First-principles data

compound & symmetry & case & theory & result \\
\hline
CGe$_2$Si$_5$ & I$\bar{4}$2m & +2.25% shear strain between [110] and [001] & hybrid DFT (HSE06) & calculated energy band gap 0.69 eV \\
LaGaAl & P6$_3$/mmc & germanium atom occupying an aluminum lattice site (Ge$_{Al}$), 1 in 8 & BEEF-vdW & DOS within ~0.4 eV of E$_F$ 0.590 states/eV per atom \\
Mg$_2$Cr$_3$VS$_8$ & R$\bar{3}$m & at 300 K & DFT (r2SCAN) & median mean free path Λ of thermal energy carriers 67 nm; median heat-carrier speed 3.6 km/s; median τ of heat-carrying phonons 17 ps \\
Ca4AsPO & I4mm & - & DFT (r2SCAN) & largest longitudinal piezoelectric stress constant 0.98 C/m2; maximum longitudinal piezoelectric strain constant 9.8 pC/N; highest shear-mode piezoelectric charge coefficient 9.2 pC/N; absolute hydrostatic piezoelectric constant d$_h$ 5.5 pC/N; maximum g$_{33}$ over all directions 49.6 mV m/N; largest electromechanical coupling k_t² 4.3 % \\